Sr4AgAu3P2Sb2 (Imm2); HSE12s; electronic density of states near the Fermi level (within about 0.4 eV) 0.072 states/eV per atom; energy relative to the composition-weighted average of Sr2Ag2PSb and Sr2Au2PSb in their P-6m2 forms 7.543 meV atom⁻¹
trigonal C1 Mn2 Zn2 (P-3m1), double counting: fixed, bands: r2scan, kelvin: 600; r²SCAN+DMFT at 600 K with a fixed double counting, paramagnetic; gap in the paramagnetic DMFT spectral function 0.0 eV; largest long-lived local moment of the paramagnet along a single axis from dynamical mean-field theory 1.33 μB; maximum root-mean-square z component of the instantaneous local moment in DMFT 2.32 μB
NbV3Ru6 (P21/m), 99Ru Mössbauer spectrum; r2SCAN; average Mössbauer isomer shift (IS) referenced to ruthenium metal 0.05 mm/s
Fe9Co2Ni (P4/mmm); MEAM (force field); B0 189 GPa
rhombohedral Cd1 Mg1 Mn2 Te4 (R3m); r2SCAN (remark: not the ground state); B0 40 GPa
KMoO3(IO3) (P21/c), I 3d5/2 core level; HSE06; VBM-referenced binding energy (BE) 618.00 eV
rhombohedral Ca1 Co1 Si2(0001) surface (R-3m); RPBE; RPBE-calculated nitrogen adsorption energy ΔE_N* -1.31 eV
a-GeSiSe (atomic ratio Ge:Si:Se = 13:10:77); a learned potential; density (d) 3.696 g cm⁻³; number density 30.470 atoms/nm³; average coordination 2.462
Pb4MgSeS4 (I4/m); r2SCAN; modulus of rigidity (G) 25 GPa; elastic modulus 64 GPa
trigonal Co1 Cu1 Ru1 (P3m1); PET-OMat-S (machine-learned potential) (remark: without LO-TO splitting); maximum zone-center phonon frequency (no LO-TO splitting) 272 cm-1
cubic Ru3 W1 (Pm-3m); r2SCAN; crystal density 14.36 g cm⁻³; mean nearest-neighbour distance 2.710 angstrom; unit-cell parameter a 3.833 angstrom; average distance from the Ru site to its 12 nearest neighbors 2.710 angstrom
rhombohedral Sb2S3 (antimony sulfide) (R-3m), hole-type charge carriers; HSE06 with spin–orbit coupling; max. power factor/τ (T = 300 K) 24 ×10¹⁰ W/(m K² s); max. power factor/τ (T = 600 K) 66 ×10¹⁰ W/(m K² s); max. power factor/τ (T = 900 K) 97 ×10¹⁰ W/(m K² s)
monoclinic Fe5 Ir1 (C2/m); PBEsol; atomic volume 11.7 Å³ per atom
orthorhombic VS (vanadium monosulfide) (Cmcm); r2SCAN; 44 component of the elastic stiffness tensor in Voigt notation 102 GPa; 55 component of the elastic stiffness tensor in Voigt notation 104 GPa; 66 component of the elastic stiffness tensor in Voigt notation 49.9 GPa
monoclinic Bi2 Rh2 Sr1 (P2_1/m); r2SCAN; interband ε2 at 0.5 eV 65; interband ε2 at 0.75 eV 48; interband ε2 at 1 eV 33; interband ε2 at 1.25 eV 25; interband ε2 at 1.5 eV 16; interband ε2 at 2 eV 12
cubic V (vanadium) (Im-3m), (211) face, half a plane of V termination above V; r2SCAN; isotropic surface stress f (tensile positive) 2.0 N/m